Compound	Space group	Functional	dip position in the reflection spectrum [nm]	Minimum reflectance of the dip [%]
Pd2TiIn	P4/mmm	r2SCAN	560	49